Simulation summary

[EAM (force field)] Ti-W-Pd compound Ti₃WPd₂ in Cmmm, no. 65, at 4.5 GPa (remark: doubtful: it relaxed to a cell whose proportions differ from the given one's by over 8%): lowest zone-centre optic mode frequency (negative when imaginary) = 37.60 cm-1
[DFT (r2SCAN)] Ca2MgScSe4 in P2/m: ε1 at 633 nm = 3.6, imaginary part of the dielectric function at 633 nm = 0.98
[DFT (r2SCAN)] strontium magnesium oxide SrMgO₂ in Pnma, no. 62: Mg–O nearest-neighbor distance = 1.96 Å, Sr–O nearest-neighbor distance = 2.58 Å
[DD-RSH-CAM] forsterite (Mg₂SiO₄): calculated energy gap = 9.11 eV; vs experiment: band gap 8.4 eV (forsterite, single crystal)
[DFT (r2SCAN)] strontium iron ruthenium oxide Sr₂FeRuO₆ in C2/m, no. 12, (010) facet: surface energy per unit area = 1.27 J/m^2
[DFT (r2SCAN)] scandium sulfide Sc₄S in R3̄m, no. 166: formation energy per atom = -0.79 eV per atom
[r²SCAN+D3(BJ)] Ga₂In₆TeSe₇, In-site Hg (site 3 of 6) in a sheet, 1 in 12: net μ_spin per cell = 1 Bohr magnetons, maximum site-projected spin moment = 0.091 Bohr magnetons
[DD-RSH-CAM] orthorhombic antiperovskite Ca₃SiO in Pnma, no. 62, Si-site N: (+/0) donor level above the valence band = 0.33 eV, (+/0) donor level below the conduction band = 0.20 eV
[hybrid DFT (HSE06)] BaCuSeF in P4/nmm: calculated energy gap = 2.54 eV; vs experiment: band gap 3.0 eV (P4/nmm, 298 K, bulk, undoped)
[DFT (r2SCAN)] tantalum iridium boride Ta₇Ir₆B₈ in P6/m, no. 175: C11 = 558 GPa, C12 = 157 GPa, C13 = 280 GPa, C33 = 367 GPa, C44 = 182 GPa
[MACE-MPA-0 (machine-learned potential)] LiNa₄SbO₅ in Cm, no. 8: Voigt–Reuss–Hill shear modulus = 35.21 GPa, E_VRH = 87.28 GPa, largest normal-mode wavenumber at the simulation cell's Brillouin-zone center = 588.7 cm-1, Li₅SbO₅–Na₅SbO₅ mixing energy (C2/m endmembers as reference) = 31.30 meV/atom, Poisson's ratio (Hill) = 0.239, polycrystalline longitudinal sound velocity = 5.473 km/s
[r²SCAN+rVV10] strontium vanadium sulfide Sr₂VS₄ in P2₁/m, no. 11: energy above hull (E_hull) = 51 meV/atom, cohesive energy Ec = 4.85 eV per atom, D_calc = 3.41 g/cc
[r²SCAN + SOC] Cu2HgGeSeS3 in Cm (remark: The undoped crystal's own electrons and holes change the coefficient by 10 μV/K or more up to 10¹⁸ per cm³ at 300 K, up to 10¹⁹ at 600 K and up to 10²⁰ at 900 K, and the second set's often at heavier doping and lower temperature too. Those values, of which some even have their sign reversed, hang on the gap, and on giving electrons and holes the same relaxation time. r2SCAN usually makes a gap too narrow. HSE06 gives these bands a gap of 0.95 eV): intrinsic Seebeck coefficient along the direction of highest electrical conductivity at 300 K = -245 μV/K, intrinsic Seebeck coefficient along the direction of highest electrical conductivity at 600 K = -121 μV/K, intrinsic Seebeck coefficient along the direction of highest electrical conductivity at 900 K = -88 μV/K, Seebeck coefficient S of the undoped material at 300 K along the axis of second-highest conductivity = -308 μV/K, Seebeck coefficient S of the undoped material at 600 K along the axis of second-highest conductivity = -147 μV/K, Seebeck coefficient S of the undoped material at 900 K along the axis of second-highest conductivity = -86 μV/K
[DFT (r2SCAN)] HgSO₄ in Pmn2₁, no. 31: electric field gradient (EFG) Vzz at sulfur nuclei = -1.15 ×10²¹ V/m², magnitude of e²qQ/h at the S site = 1.94 MHz, highest NQR transition frequency for S = 0.970 MHz
[hybrid DFT (HSE06)] BaSr₃Cu₈B₈O₂₄ in P222, no. 16: max. abs. magnetic moment per Cu atom (within atomic spheres) = 0.72 Bohr magnetons
[hybrid DFT (HSE06)] AgCe₂O₂Se₂ in P4̄m2, no. 115: calculated spin-resolved band gap (one channel) = 2.31 eV
[hybrid DFT (HSE06)] copper zirconium telluride Cu₂ZrTe₃ in C2/m, no. 12, at 6 GPa: V/N = 22.9 Å³/atom
[r²SCAN+U] nickel tantalum oxide NiTa₂O₆ in P321, no. 150: calculated minimum direct band gap = 3.53 eV
[HSE06 + SOC] Bi₂O₅S in P1, no. 1, hole carriers: S (600 K, doping 1e+18 cm⁻³) = 607 μV/K, S (600 K, doping 1e+19 cm⁻³) = 409 μV/K, S (600 K, doping 1e+20 cm⁻³) = 220 μV/K, S (600 K, doping 1e+21 cm⁻³) = 84 μV/K
[r²SCAN+rVV10 and r²SCAN] In₃AgP₂Se₂ in P4̄m2, no. 115: electron polaron coupling constant α = 0.142, polaronic binding energy of a conduction electron = 4.4 meV, electron polaron effective mass = 0.065 m_0, hole Fröhlich coupling constant = 0.405, binding energy of the hole polaron = 12 meV, effective mass of the hole polaron = 0.59 m_0
[hybrid DFT (HSE06)] sodium cerium uranium selenide Na₂CeUSe₄ in P2/m, no. 10: calculated minimum direct band gap = 1.17 eV
[r²SCAN + SOC] calcium bismuth oxide CaBi₄O₉ in P2/c, no. 13 (remark: The undoped crystal's own electrons and holes change the coefficient by 10 μV/K or more up to 10¹⁸ per cm³ at 900 K, and the second set's often at heavier doping and lower temperature too. Those values hang on the gap, and on giving electrons and holes the same relaxation time. r2SCAN usually makes a gap too narrow. HSE06 gives these bands a gap of 2.13 eV): S (undoped, τ ∝ 1/DOS, 900 K) = -625 μV/K
[HSEsol] zircon VDyO₄: G (polycrystalline average) = 56.5 GPa, Young's modulus (isotropic average) = 151 GPa, effective isotropic Poisson ratio = 0.334, elastic tensor component C11 = 275 GPa, elastic tensor component C12 = 52.7 GPa, elastic tensor component C13 = 94.5 GPa; vs experiment: C11 242 GPa (tetragonal I4_1/amd, 298 K, Brillouin scattering), C12 50 GPa (tetragonal I4_1/amd, 298 K, Brillouin scattering)
[DFT (r2SCAN)] Ta-Rh-Cu compound TaRh₂Cu in Fm3̄m, no. 225: unscreened free-carrier plasma energy ħω_p = 3.57 eV, ħω of the lowest plasmon = 14.34 eV, total solar absorptance of an opaque surface = 43 %, daylight transmission at 10 nm thickness = 23 %, average interband contribution to Im(ε) in the 800–2500 nm range = 43
[PET-OMat-S (machine-learned potential)] titanium palladium nickel silicide Ti₂PdNiSi₄ in Pm, no. 6, -1.2% uniaxial strain along [010]: V/N = 13.8 Å³/atom
[DFT (r2SCAN)] Co-Ir compound CoIr₅ in C2/m, no. 12: DOS(EF) (with SOC) = 0.91 per eV per atom, cohesive energy with SOC = 6.09 eV per atom
[r²SCAN+rVV10 with HSE06 band edges] GeO₂(100) (P4₂/mnm) grown on Ga₂O₃(100) (C2/m), lattice match 2: ΔEv (film relative to the substrate) = -0.216 eV, ΔEc (film relative to the substrate) = -0.634 eV
[HSE06 + SOC] calcium phosphide CaP₃ in P1̄, no. 2, electrons in the conduction band: maximum S²σ/τ at 600 K for abs(S) ≥ 100 μV/K = 5.1 ×10¹⁰ W/(m K² s), maximum S²σ/τ at 900 K for abs(S) ≥ 100 μV/K = 10 ×10¹⁰ W/(m K² s)
[DFT (r2SCAN)] hafnium tantalum carbide HfTa₅C₅ in C2/m, no. 12: bulk elastic modulus = 290 GPa
[r²SCAN+rVV10 shifted to the HSE06 gap] CdPaCl6 in R-3: photon energy hν at the 1 per micron onset of direct absorption = 4.67 eV, calculated offset of the absorption onset above the band gap = 1.67 eV, photon energy hν at the 10 per micron onset of direct absorption = 6.23 eV, absorption coefficient at 589 nm from direct transitions = 0.00 per μm, ideal solar cell efficiency η (thickness L = 0.5 μm, direct absorption) = 0.6 %
[r²SCAN with HSE06 band edges] barium indium oxide BaIn₂O₄ in P2₁/m, no. 11, vacancy on the O sublattice, site 2e at 0.64 0.25 0.07 (remark: further charges may be stable): emission linewidth at 300 K for hole capture by the +1 charge state = 0.56 eV
[DFT (r2SCAN)] La-In-Al compound La₂In₃Al₂ in C2/m, no. 12 (remark: metallic, and in good metals electrons carry most of the heat): B/G ratio = 1.65, compressional wave velocity = 4.15 km/s, shear sound velocity = 2.40 km/s, Debye velocity = 2.67 km/s, Debye temperature TD = 269 K, minimum lattice thermal conductivity = 0.57 W m⁻¹ K⁻¹